Computed values

We ran DFT (PBEsol) on 9R-barium ruthenate (R-3m) (uniaxially strained by -0.8% along [0001]) and found that its lowest optical phonon at the zone centre (negative if imaginary) is 49.99 cm⁻¹.
When ordered Sn$_{1.5}$Si$_{1.5}$Pb (Amm2) (pressure: 2 GPa) is calculated with HSE06 hybrid DFT, the lowest optical phonon at the zone centre (negative if imaginary) is 17.69 cm⁻¹.
We ran DFT (PBEsol) on BiMoAs (C2/m) and found that its lowest optical phonon at the zone centre (negative if imaginary) is 53.88 cm⁻¹.
When Al$_{3}$GaBP$_{5}$ (R3m) (biaxially strained by +1% in the (0001) plane) is calculated with r2SCAN meta-GGA, the lowest optical phonon at the zone centre (negative if imaginary) is 70.94 cm⁻¹.
When IrY (P6$_{3}$/mmc) is calculated with HSE06 hybrid DFT (remark: doubtful: it relaxed to a cell whose proportions differ from the given one's by over 8%), the lowest optical phonon at the zone centre (negative if imaginary) is 72.29 cm⁻¹.
We ran DFT (PBEsol) on GaAgAu$_{2}$ (P4/mmm) and found that its lowest optical phonon at the zone centre (negative if imaginary) is 55.92 cm⁻¹.
When CdAg$_{2}$GeSe$_{2}$Te$_{2}$ (C2) is calculated with DFT-LDA, the lowest optical phonon at the zone centre (negative if imaginary) is 29.67 cm⁻¹.
When Ba$_{3}$GeSe$_{5}$ (I4/mcm) is calculated with r2SCAN meta-GGA, the lowest optical phonon at the zone centre (negative if imaginary) is 28.56 cm⁻¹.
When GeTiO4 (Cc) (-1% biaxial strain in the (100) plane) is calculated with HSE06 hybrid DFT, the lowest optical phonon at the zone centre (negative if imaginary) is 17.41 cm⁻¹.
We ran DFT (PBEsol) on PdNiVTi$_{5}$ (Pmm2) (biaxially strained by +4.5% in the (100) plane) and found that its lowest optical phonon at the zone centre (negative if imaginary) is 130.5 cm⁻¹.
When TiVGe (I4/mmm) is calculated with HSEsol, the lowest optical phonon at the zone centre (negative if imaginary) is 141.9 cm⁻¹.
When BSH (P21/m) (on the lattice of BSF) is calculated with rVV10, the lowest optical phonon at the zone centre (negative if imaginary) is 73.97 cm⁻¹.